DFT results

Compound	Symmetry	Method	Result
wurtzite BeTe	P63mc	DFT (PBEsol)	unit cell volume (Z = 2) 88.34 Å³; volume per atom 22.09 Å³
SnGe2Si	I-42d, no. 122	r2SCAN meta-GGA	unit cell volume 394.4 Å³; number of atoms in the cell 16
SiCO4	I-4, no. 82	r2SCAN meta-GGA	unit-cell volume (Z = 2) 124.3 Å³
Cs4BeSb2	R-3m, no. 166	PET-OMat-S+D3(BJ) (machine-learned potential)	volume of the conventional unit cell (hexagonal axes) 1031 Å³; number of atoms in the cell 21; volume per atom 49.08 Å³
Ir4Sb4TeS3	R3	HSE06 hybrid DFT	cell volume (hexagonal axes) 694.8 Å³; number of atoms in the cell 36
Ba3Pd2P4	C2/m, no. 12	r2SCAN meta-GGA	unit-cell volume 432.1 Å³; number of formula units Z 2
Ge2C	Imm2, no. 44	DFT-LDA	unit-cell volume (12 atoms) 171.6 Å³
Na2NpCl5	Cmcm, no. 63	r²SCAN+rVV10	volume of the conventional unit cell (32 atoms) 975.4 Å³; volume per atom 30.48 Å³
Mn2AlB2 MAB phase	Cmmm	HSE06 hybrid DFT	unit-cell volume (Z = 2) 87.92 Å³; volume per atom 8.792 Å³
Ti5Ga3	I4/mcm, no. 140	DFT (PBE)	unit-cell volume (32 atoms) 524.5 Å³
CSi3	C2, no. 5	PET-MAD-S 1.6 (machine-learned potential)	volume of the unit cell 236.8 Å³; number of formula units Z 4
Y6Si2TeS3	C2/m, no. 12	r2SCAN meta-GGA	unit cell volume 576.5 Å³; number of atoms in the cell 24
SrAl2H2	P-3m1, no. 164	r2SCAN meta-GGA	unit cell volume (Z = 1) 84.15 Å³
Ti4IrRh	P4/mmm	r²SCAN+SOC	unit-cell volume 91.33 Å³; number of atoms in the cell 6
Sb2Se3	Pnma	HSE06+D3	unit-cell volume 512.8 Å³; number of atoms in the cell 20; volume per atom 25.64 Å³
HfZrCuP	P2_1/m, no. 11	DFT (PBE)	volume of the unit cell 135.4 Å³; number of formula units Z 2; volume per atom 16.92 Å³
Mg2Pd3Sn	P-3m1, no. 164	HSE12	volume of the unit cell (6 atoms) 98.55 Å³
Al2TaC2	Immm, no. 71	r²SCAN-L	volume of the conventional unit cell (10 atoms) 118.4 Å³
Tl3Dy3PaS8	R-3m, no. 166	r²SCAN+rVV10	unit cell volume (hexagonal axes, 45 atoms) 1239 Å³
ScGaTa2O8	Cm	r2SCAN meta-GGA	unit cell volume 315.5 Å³; number of atoms in the cell 24
AgInCl4	I-4, no. 82	PET-MAD-S 1.6+D3(BJ) (machine-learned potential)	unit cell volume (Z = 2) 343.2 Å³
AlGaO2Cl2	Pmm2	r²SCAN+D3(BJ)	unit cell volume 91.90 Å³; number of atoms in the cell 6
PdNi2In	I-4m2, no. 119	SevenNet-l3i5 (machine-learned potential)	unit cell volume 115.7 Å³; number of formula units Z 2
La2SiO4	Pm, no. 6	r2SCAN meta-GGA	unit cell volume 439.6 Å³; number of formula units Z 4
KInSiTe4	I-4, no. 82	r2SCAN meta-GGA	volume of the conventional unit cell 529.5 Å³; number of atoms in the cell 14
wolframite InTaO4	-	MACE-MPA-0 (machine-learned potential)	cell volume (Z = 2) 150.5 Å³
CoNiCuSn2	P3m1, no. 156	OFR2	unit cell volume (Z = 1) 76.88 Å³
ZrTi2Si6	C222, no. 21	PET-MAD-S 1.6 (machine-learned potential)	conventional cell volume (18 atoms) 267.6 Å³
SnGePb	Imm2, no. 44	r2SCAN meta-GGA	cell volume 396.2 Å³; number of atoms in the cell 12
EuPtSn2Si	I4mm	r2SCAN meta-GGA	volume of the unit cell 228.9 Å³; number of atoms in the cell 10
HfZr2PtAuNiAl3	Imm2, no. 44	SevenNet-l3i5 (machine-learned potential)	cell volume V 635.8 Å³; number of formula units Z 4
HfTiS4	P3m1, no. 156	r²SCAN+D3(BJ)	unit cell volume 125.8 Å³; number of formula units Z 1; volume per atom 20.97 Å³